r2SCAN run on MgCo2B2 (I4/mmm) finished: density = 5.66 g/cm³, energy above competing phases = 12 meV/atom, cohesive energy = 4.92 eV/atom, states at Fermi level = 0.21 per eV per atom
HSE06 run on CsGeN (P4/nmm) finished: density = 3.411 g/cm³, mean distance to the nearest neighbour = 2.178 Å, lattice constant a = 5.807 Å, lattice constant c = 6.339 Å, mean distance from the Ge site to its first shell of neighbours = 1.671 Å
r2SCAN run on Ba3Fe10SnO20 (C2/m) finished: density = 4.93 g/cm³, energy above competing phases = 8 meV/atom, cohesive energy = 5.32 eV/atom
r2SCAN run on Ti2RuIr2GeSi (Cc) finished: density = 10.77 g/cm³, cohesive energy = 6.39 eV/atom